Simulation summary

Cd3ZnSe3Te [Cm], at 1.5 gigapascals by Stillinger-Weber (force field) (remark: without LO-TO splitting) => highest phonon wavenumber at q = 0 (without LO–TO splitting) 305 cm^-1
Bi2SeS2 [R-3m] by r2SCAN+rVV10 (remark: without LO-TO splitting) => highest phonon wavenumber at q = 0 (without LO–TO splitting) 260 cm^-1
ZnPt5P (zinc platinum phosphide) [P4/mmm] by PET-OMat-S (machine-learned potential) (remark: without LO-TO splitting) => highest phonon wavenumber at q = 0 (without LO–TO splitting) 322 cm^-1
Sr2CrNbO6 [C2/m], +3% uniaxial strain along [010], other dimensions held by HSE06 (remark: not the ground state; without LO-TO splitting) => highest phonon wavenumber at q = 0 (without LO–TO splitting) 829 cm^-1
KYLuF7 (potassium yttrium lutetium fluoride) [Amm2] by PBEsol (remark: without LO-TO splitting) => highest phonon wavenumber at q = 0 (without LO–TO splitting) 515 cm^-1
FeB-type MnB [Pnma], -2% (100) biaxial strain by r2SCAN (remark: without LO-TO splitting) => highest phonon wavenumber at q = 0 (without LO–TO splitting) 823 cm^-1
Ni2Zn2Ge (nickel zinc germanide) [P-3m1] by HSE06 (remark: without LO-TO splitting) => highest phonon wavenumber at q = 0 (without LO–TO splitting) 263 cm^-1
Y2O2Te [Fddd] by r2SCAN (remark: without LO-TO splitting) => highest phonon wavenumber at q = 0 (without LO–TO splitting) 524 cm^-1
Ti-V-Mn compound TiV6Mn2 [C2/m] by PET-OMat-S (machine-learned potential) (remark: without LO-TO splitting) => highest phonon wavenumber at q = 0 (without LO–TO splitting) 310 cm^-1
MgMnTeO6 [P-31c] by r2SCAN+U (remark: without LO-TO splitting) => highest phonon wavenumber at q = 0 (without LO–TO splitting) 732 cm^-1
Ga4AlPAs4 [R3m] by r2SCAN (remark: without LO-TO splitting) => highest phonon wavenumber at q = 0 (without LO–TO splitting) 437 cm^-1
Sr-Ca-Au-Zn compound SrCaAu2Zn [Imm2], +2% [001] uniaxial strain by PBEsol (remark: without LO-TO splitting) => highest phonon wavenumber at q = 0 (without LO–TO splitting) 166 cm^-1